Simulation summary

Fe3N4 [Fd-3m]; PBEsol; cell volume V: 490.6 Å³; number of formula units Z: 8; volume per atom: 8.760 Å³
tetragonal Ge1 Hf1 O4 [I$\bar{4}$m2, tetragonal]; PBE (remark: doubtful); cell volume V: 152.8 Å³; number of atoms in the cell: 12
RbSnInCl6 [P312]; r2SCAN; cell volume V: 305.1 Å³; number of formula units Z: 1
orthorhombic Cu1 Ir2 Zr3 [Cmmm, orthorhombic]; PBEsol (remark: doubtful: it relaxed to a cell whose proportions differ from the given one's by over 8%); cell volume V: 206.1 Å³; number of formula units Z: 2
trigonal Hf1 O6 Sb1 Y1 [P312, trigonal]; r2SCAN; cell volume V: 119.1 Å³; number of atoms in the cell: 9
AlTi2O5 [C2/m]; r2SCAN; cell volume V: 347.2 Å³; number of formula units Z: 4
Cu2MnSbS4 [I-42m]; MACE-MPA-0 (machine-learned potential); cell volume V: 336.4 Å³; number of atoms in the cell: 16
trigonal Ca2 Ge1 Ni4 Si1 [P$\bar{3}$m1, trigonal]; r2SCAN; cell volume V: 136.6 Å³; number of formula units Z: 1; volume per atom: 17.07 Å³